Calculated properties

When Sn<sub>3</sub>Si in P-4m2 is calculated with PBEsol, the conventional cell volume is 122.9 Å³, the number of atoms in the cell is 4 and the volume per atom is 30.73 Å³.
We ran rMS-RPBEl on Lu<sub>3</sub>ScSb<sub>4</sub> in Pm-3m and found that its conventional cell volume is 219.9 Å³ and its number of atoms in the cell is 8.
We ran CHGNet 0.3.0 (machine-learned potential) on LaYAl<sub>2</sub>O<sub>6</sub> in I-42m and found that its conventional cell volume is 215.4 Å³ and its number of formula units Z is 2.
When W<sub>3</sub>SiP<sub>2</sub> in P-62m is calculated with r2SCAN, the conventional cell volume is 87.84 Å³, the number of formula units Z is 1 and the volume per atom is 14.64 Å³.
We ran PBEsol+D3(BJ) on Ga3PNSb in P3m1 and found that its conventional cell volume is 115.8 Å³ and its number of formula units Z is 1.
When Cs2SnP2 in Ibam is calculated with PBE, the conventional cell volume (20 atoms) is 772.0 Å³.
We ran PBEsol on In<sub>3</sub>Ga<sub>3</sub>N<sub>4</sub>As<sub>2</sub> in P3m1 and found that its conventional cell volume is 202.3 Å³, its number of formula units Z is 1 and its volume per atom is 16.86 Å³.
When Rb2ZrCl6 in R-3 is calculated with rVV10, the conventional cell volume (hexagonal axes, 27 atoms) is 766.6 Å³.
When TiRh in P4/mmm is calculated with BLYP, the conventional cell volume is 31.14 Å³ and the number of formula units Z is 1.
We ran PBEsol on Ti5CN4 in R-3m and found that its conventional cell volume (hexagonal axes, 30 atoms) is 282.3 Å³.
When V<sub>2</sub>SeTe<sub>3</sub> in P3m1 is calculated with rev-vdW-DF2, the conventional cell volume (6 atoms) is 143.6 Å³.
When As4SO3 in P1 is calculated with rVV10, the conventional cell volume (Z = 1) is 153.7 Å³.
We ran PBE on ZrHfTi<sub>2</sub>O<sub>8</sub> in C222 and found that its conventional cell volume is 312.9 Å³ and its number of formula units Z is 2.
We ran PBEsol on MnAu in Pm-3m (remark: not the ground state) and found that its conventional cell volume (2 atoms) is 31.40 Å³.
We ran r2SCAN on AgRhF6 in Fm-3m and found that its conventional cell volume is 586.2 Å³ and its number of formula units Z is 4.
We ran r2SCAN+rVV10 on InHf<sub>2</sub>ZrS<sub>6</sub> in P-31m and found that its conventional cell volume (10 atoms) is 259.3 Å³.